First-principles data

compound & space group & functional & result \\
\hline
CuRhSe4 & P21/c & r2SCAN & unit cell volume 226.0 Å³; number of atoms in the cell 12 \\
AlPS2Se2 & P1 & PBEsol & unit cell volume 142.6 Å³; number of atoms in the cell 6; volume per atom 23.77 Å³ \\
As3Sb & Pm & r2SCAN & unit cell volume 100.8 Å³; number of formula units Z 1; volume per atom 25.19 Å³ \\
NbMoGe2Si2 & Amm2 & r²SCAN+SOC & unit cell volume 177.7 Å³; number of formula units Z 2 \\
Al5BiP4 & R-3m & r²SCAN+rVV10 & unit cell volume (hexagonal axes, 60 atoms) 1357 Å³ \\
Cd3CuO4 & C2/m & PBE & unit cell volume 203.5 Å³; number of atoms in the cell 16; volume per atom 12.72 Å³ \\
Cd2ZnTe3 & Cmc21 & PET-OMat-S (machine-learned potential) & unit cell volume (Z = 4) 815.3 Å³ \\
Ba2In3GaO8 & P3 & r2SCAN & unit cell volume 257.7 Å³; number of formula units Z 1 \\